Computed values

With CHGNet 0.3.0 (machine-learned potential), we obtain for cubic perovskite PbSnO3 (Pm-3m) a unit cell volume of 70.27 Å³, a number of formula units Z of 1 and a volume per atom of 14.05 Å³.
Calculations on triclinic Pr2MoB2O9 (P-1) with r²SCAN+rVV10 yield a unit cell volume (Z = 2) of 355.9 Å³.
Calculations on Heusler LiAg2Sn with PET-MAD-S 1.6 (machine-learned potential) yield a unit cell volume (16 atoms) of 289.4 Å³ and a volume per atom of 18.09 Å³.
Calculations on monoclinic SrCa4CdS6 (C2/m) with r2SCAN meta-GGA yield a unit cell volume of 561.3 Å³, a number of atoms in the cell of 24 and a volume per atom of 23.39 Å³.
Calculations on Ni (Fm-3m) with r2SCAN meta-GGA yield a unit cell volume (4 atoms) of 42.11 Å³.
Calculations on monoclinic CdHg2ZnS4 (C2) with r2SCAN meta-GGA yield a unit cell volume of 385.9 Å³ and a number of formula units Z of 2.
With r²SCAN+D4, we obtain for K2Cd2F4BrCl (I4mm) a unit cell volume of 433.3 Å³, a number of formula units Z of 2 and a volume per atom of 21.67 Å³.
Calculations on trigonal InGa2PAs2 (P3m1) with r²SCAN+D3(BJ) yield a unit cell volume (6 atoms) of 140.4 Å³.
Calculations on Li2YAlS4 (I-42m) with r2SCAN meta-GGA yield a unit cell volume (Z = 2) of 299.0 Å³ and a volume per atom of 18.69 Å³.
With GGA-PBEsol, we obtain for Ba2Zn2SeS3 (Pm) a unit cell volume (8 atoms) of 250.2 Å³.
With GGA-PBEsol, we obtain for monoclinic Bi2Te3O10 (C2/c) a unit cell volume (Z = 4) of 951.1 Å³.
With r2SCAN meta-GGA, we obtain for tetragonal Ba2CaZn (P4/mmm) a unit cell volume of 174.8 Å³ and a number of atoms in the cell of 4.
With MACE-MPA-0+D3(BJ) (machine-learned potential), we obtain for cubic ordered In0.75Ga0.25N (P-43m) a unit cell volume of 116.6 Å³ and a number of atoms in the cell of 8.
With rVV10, we obtain for BiSbSTeSe (Cm) a unit cell volume of 607.0 Å³ and a number of formula units Z of 4.
Calculations on rhombohedral Ag3SbTe3 (R-3) with r²SCAN+rVV10 yield a unit cell volume (hexagonal axes) of 1141 Å³, a number of formula units Z of 6 and a volume per atom of 27.16 Å³.
With r2SCAN meta-GGA, we obtain for GeSiC (P-3m1) a unit cell volume (6 atoms) of 88.70 Å³ and a volume per atom of 14.78 Å³.
With GGA-PBE, we obtain for rhombohedral TaAl (R-3m) a unit cell volume (hexagonal axes) of 104.0 Å³ and a number of atoms in the cell of 6.
Calculations on rhombohedral YTaN2 (R-3m) with GGA-PBEsol yield a unit cell volume (hexagonal axes, Z = 3) of 143.0 Å³ and a volume per atom of 11.92 Å³.
With r2SCAN meta-GGA, we obtain for Sc5GaN6 (P4/mmm) a unit cell volume of 134.3 Å³, a number of atoms in the cell of 12 and a volume per atom of 11.19 Å³.
Calculations on L10 NiCu (P4/mmm) with WC yield a unit cell volume (Z = 1) of 21.59 Å³.
With r2SCAN meta-GGA, we obtain for PbBi6O4(PO4)4 (P-1) a unit cell volume of 428.4 Å³ and a number of atoms in the cell of 31.
Calculations on orthorhombic La3In2 (Immm) with r2SCAN meta-GGA yield a unit cell volume (10 atoms) of 321.8 Å³.
Calculations on ε-Au3In with GGA-PBEsol yield a unit cell volume (Z = 2) of 142.7 Å³.
Calculations on LiCd2InS4 (Cm) with r2SCAN meta-GGA yield a unit cell volume (Z = 2) of 387.4 Å³ and a volume per atom of 24.21 Å³.
With GGA-PBE, we obtain for B2 ZrCo (Pm-3m) a unit cell volume of 32.60 Å³ and a number of atoms in the cell of 2.
With optB88-vdW, we obtain for rhombohedral lithium gallium telluride (LiGaTe2) (R3m) a unit cell volume (hexagonal axes, Z = 3) of 361.0 Å³ and a volume per atom of 30.08 Å³.
With AM05, we obtain for cubic Pd3Ga (Pm-3m) a unit cell volume of 57.57 Å³ and a number of atoms in the cell of 4.
With MACE-MPA-0 (machine-learned potential), we obtain for tetragonal Zr4Ni (I4/m) a unit cell volume (Z = 2) of 205.2 Å³.
With r2SCAN meta-GGA, we obtain for double perovskite Ca2InNbO6 a unit cell volume (20 atoms) of 249.8 Å³.
With r2SCAN meta-GGA, we obtain for tetragonal Rb2BeCo2Se4 (P4_2/nnm) a unit cell volume of 453.8 Å³ and a number of atoms in the cell of 18.
With r2SCAN meta-GGA, we obtain for triclinic Sn4Ge4SeSTe6 (P-1) a unit cell volume of 449.7 Å³ and a number of formula units Z of 1.
With PBEsol0, we obtain for tetragonal Hf3Pt3Ge2C (I-4m2) a unit cell volume of 320.9 Å³ and a number of atoms in the cell of 18.